DFT results

HISS predicts that tetragonal intermetallic ZrAuAg₂ (No. 139) has a unit cell volume of 146.1 Å³, a number of formula units Z of 2 and a volume per atom of 18.26 Å³.
r²SCAN gives orthorhombic intermetallic NbMo₂Pt (No. 40) a unit cell volume of 257.4 Å³ and a number of formula units Z of 4.
r²SCAN gives orthorhombic intermetallic PtAgPb (No. 63) a unit cell volume of 240.7 Å³ and a number of formula units Z of 4.
r²SCAN+rVV10 gives rocksalt BaSe (No. 225) a unit cell volume of 288.6 Å³, a number of formula units Z of 4 and a volume per atom of 36.08 Å³.
HSE06+D3 predicts that trigonal Ag₂TeI₆ (No. 162) has a volume of the unit cell of 337.9 Å³, a number of atoms in the cell of 9 and a volume per atom of 37.55 Å³.
optPBE-vdW predicts that HgTe (P63/mmc) has a unit-cell volume (Z = 2) of 150.7 Å³.
HSE predicts that orthorhombic intermetallic V₅Sn (No. 65) has a unit cell volume of 170.8 Å³ and a number of atoms in the cell of 12.
PET-MAD-S 1.6 (machine-learned potential) predicts that tetragonal intermetallic Ta₃Mo₅ (No. 99) has a unit-cell volume of 132.6 Å³ and a number of formula units Z of 1.
SCAN predicts that tetragonal AgAlSiS₄ (No. 82) has a unit cell volume (Z = 2) of 305.5 Å³.
r²SCAN predicts that cubic lead zinc telluride (Pb₃ZnTe₄) (No. 215) has a unit-cell volume of 340.2 Å³ and a number of atoms in the cell of 8.
PET-OMat-S (machine-learned potential) predicts that BaSrIrZn6 (P3m1) (remark: doubtful: it relaxed to a cell whose proportions differ from the given one's by over 8%) has a volume of the conventional unit cell (Z = 1) of 195.5 Å³ and a volume per atom of 21.72 Å³.
r²SCAN+rVV10 predicts that triclinic scandium telluride (Sc₂Te₃) (No. 2) has a cell volume V (20 atoms) of 595.4 Å³.
r²SCAN predicts that rhombohedral intermetallic Ca₄RhAu₁₅Pb₄ (No. 160) has a unit-cell volume (hexagonal axes) of 1507 Å³ and a number of formula units Z of 3.
SevenNet-l3i5 (machine-learned potential) gives rhombohedral titanium niobium carbide (TiNbC₂) (No. 166) a cell volume (hexagonal axes, 12 atoms) of 129.8 Å³ and a volume per atom of 10.82 Å³.
PBE0 gives tetragonal actinium niobium oxide (AcNbO₄) (No. 88) a conventional cell volume of 365.5 Å³, a number of formula units Z of 4 and a volume per atom of 15.23 Å³.
MACE-MPA-0 (machine-learned potential) predicts that CdI2-type NiTe₂ has a conventional cell volume of 70.34 Å³ and a number of atoms in the cell of 3.
GGA-PBEsol gives tetragonal intermetallic Zr₃Ti₂Ag (No. 123) a conventional cell volume (6 atoms) of 116.5 Å³.
MACE-MPA-0 (machine-learned potential) predicts that Ag5Ni3 (P2/m) has a cell volume V of 123.0 Å³ and a number of formula units Z of 1.
DFT-LDA predicts that cubic intermetallic FeGa₂ (No. 225) (remark: not the ground state; doubtful) has a cell volume V of 172.3 Å³ and a number of formula units Z of 4.
r²SCAN+rVV10 predicts that SrPdSb (Cmcm) has a cell volume V of 324.0 Å³, a number of atoms in the cell of 12 and a volume per atom of 27.00 Å³.
GGA-PBEsol predicts that diamond cubic Si (Fd-3m) has a volume of the conventional unit cell of 160.6 Å³, a number of atoms in the cell of 8 and a volume per atom of 20.08 Å³.
r²SCAN predicts that rhombohedral V₄HfCN₄ (No. 160) has a unit cell volume (hexagonal axes, Z = 3) of 280.4 Å³ and a volume per atom of 9.346 Å³.
HISS+SOC gives monoclinic Sc₆SbAs₂Se₃ (No. 12) a unit cell volume (24 atoms) of 503.2 Å³.
DFT-LDA gives ZrSiN2O (Cm) a unit cell volume (Z = 4) of 279.2 Å³ and a volume per atom of 13.96 Å³.
r²SCAN gives orthorhombic intermetallic LaMg₄Pd (No. 51) a unit cell volume (Z = 2) of 284.0 Å³.
r²SCAN gives monoclinic intermetallic CaSc₂In₃ (No. 10) a volume of the unit cell of 145.6 Å³ and a number of atoms in the cell of 6.
SG4 gives tetragonal Zr₂Ge₂TeSe (No. 99) a volume of the conventional unit cell (6 atoms) of 119.2 Å³ and a volume per atom of 19.87 Å³.
rVV10 gives monoclinic tin platinum sulfide (SnPt₂S₆) (No. 12) a volume of the conventional unit cell (18 atoms) of 382.6 Å³.
r²SCAN gives orthorhombic yttrium niobium iron germanide (Y₂Nb₃FeGe₄) (No. 21) a unit cell volume (Z = 2) of 380.7 Å³.
HSE predicts that rhombohedral ordered Si₀.₄Ge₀.₆ (No. 160) has a cell volume V (hexagonal axes, 30 atoms) of 650.8 Å³ and a volume per atom of 21.69 Å³.
PET-OMat-S (machine-learned potential) predicts that orthorhombic intermetallic VWCr₄ (No. 51) has a cell volume V (Z = 2) of 154.1 Å³.
r²SCAN predicts that orthorhombic intermetallic FeNi₄Pt (No. 65) has a cell volume V (Z = 2) of 140.3 Å³ and a volume per atom of 11.69 Å³.